Task: estimate the r2SCAN+rVV10 result for AlInMgTe4 [#82].
Answer: electron effective mass 0.47 mₑ

Q: What does r²SCAN give for Cs2NbF6 [C2/m]?
A: The electron effective mass is 36.00 mₑ.

Q: What does r²SCAN give for AgScSe2O8 [#148]?
A: The electron effective mass is 0.52 mₑ.

Q: What does r²SCAN give for N-niobia (+3% equibiaxial strain in (100), other strain components zero)?
A: The electron effective mass is 0.74 mₑ.
Measurements on Nb2O5 (α) find an electron mass of 4 m_e (oxygen-deficient, n-type, Seebeck effect).

Q: What does r²SCAN give for Sr2Ta2O7 [Cmc21] (+3% biaxial strain in the (001) plane, other dimensions held)?
A: The electron effective mass is 0.81 mₑ.

Task: estimate the r²SCAN result for CuRb3O2 [#14].
Answer: electron effective mass 0.77 mₑ

Task: estimate the r2SCAN+rVV10 result for TbSm2Cs3Te6 [#12].
Answer: electron effective mass 0.46 mₑ

Task: estimate the r²SCAN result for LiPr(SO4)2 [P21/c].
Answer: electron effective mass 2.50 mₑ

Q: What does r2SCAN+rVV10 give for Ba3Na3SbAs2 [#189]?
A: The electron effective mass is 0.40 mₑ.

Task: estimate the r²SCAN result for ScMgLiF6 [#102].
Answer: electron effective mass 15.00 mₑ

Q: What does r²SCAN give for Y2GeO5 [C2/c]?
A: The electron effective mass is 0.49 mₑ.

Q: What does r2SCAN+rVV10 give for Na2SrHgBr6 [R3]?
A: The electron effective mass is 0.76 mₑ.

Q: What does r2SCAN+rVV10 give for ZrPu2K2Se6 [#12]?
A: The electron effective mass is 5.10 mₑ.

Task: estimate the r2SCAN+rVV10 result for Rb6ICl5 [C2/m].
Answer: electron effective mass 0.42 mₑ

Q: What does r²SCAN give for Ba2CdPBi [#36] (remark: doubtful: this method may have relaxed the cell to another structure than the given one)?
A: The electron effective mass is 0.57 mₑ.

Q: What does r2SCAN+rVV10 give for NpDy2K2Se6 [#12]?
A: The electron effective mass is 4.70 mₑ.